r2SCAN+rVV10 gives monoclinic C11H14N2O4 in P2_1, No. 4 an E_above_hull of 268 meV/atom, a cohesive energy (E_coh) of 4.71 eV/atom and a theoretical density of 1.49 g/cc.

hybrid DFT (HSE06) predicts that monoclinic Ge2 K1 O6 Sc1 in C2/c, No. 15 has a calculated electronic band gap of 5.6 eV.

r2SCAN+rVV10 gives monoclinic Se8 Sn2 Zr3 in C2/m, No. 12 a Zr–Se nearest-neighbor distance of 2.60 Å and a Sn–Se nearest-neighbor distance of 2.88 Å.

DFT (r2SCAN) predicts that LuAsO4 in I41/amd has an energy separation ΔE to the next valence band of 0.00 eV.

DFT (r2SCAN) predicts that tetragonal In2 N4 Sc1 Y1 in P4mm, No. 99 has a calculated direct gap Eg,dir of 1.074 eV.

DFT (r2SCAN) gives tetragonal Nb2 Pd3 in I4/mmm, No. 139 a mean Bader effective charge QB of Nb of 0.99 e and a mean Bader effective charge QB of Pd of -0.66 e.

r2SCAN+U predicts that Li6CoO4 in P42/nmc (at 600 K) has a third-order anharmonic force in classically sampled thermal configurations as a percent of the harmonic force of 29, a four-phonon scattering as a percentage of all scattering of heat-carrying phonons of 13 and a percent of lattice heat conduction due to interband phonon tunneling of 32.

DFT (r2SCAN) predicts that orthorhombic Ge2 Te3 Tl1 in Imm2, No. 44 has a total magnetic moment per atom of 0.0 Bohr magnetons per atom.